Computed values

formula, space group, system, method, result
BaZn2Ge2, "I4/mmm, tetragonal", -, r²SCAN, d_NN(Zn–Zn) 2.58 Å; shortest Zn–Ge bond length 2.65 Å; shortest Ba–Zn bond length 3.45 Å
Pb2Se5, "P1, triclinic", "(100) facet, terminated by 2 Se over Se, from the bulk band edges", HSE06, surface ionisation energy 5.47 eV
RbNpTiO5, C2/c, -, r²SCAN, site-projected magnetic moment of Np 1.79 μB
RhBiSb, "P21/c, monoclinic", -, r²SCAN, real part of the dielectric function at 633 nm 17; imaginary part of the relative permittivity at 633 nm 25
SrWON2, P1, "W vacancy, site 1a at 0.64 0.62 0.11", HSE06, E(+2/+1) - E_VBM 1.39 eV; E_CBM - E(+2/+1) 0.02 eV; E(+1/0) - E_VBM 1.41 eV; E_CBM - E(+1/0) 0.00 eV
Tl2TiW3O12, "R-3m, rhombohedral", -, r²SCAN, ΔE_f -2.28 eV per atom
Zr2NiSi, "P21/m, monoclinic", -, r²SCAN, median phonon energy weighted by contribution to the resistivity at 77 K 16 meV
BaCaTe2, I41/amd, -, r2SCAN+rVV10, calculated minimum direct band gap 1.92 eV; calculated fundamental gap including spin–orbit effects 1.65 eV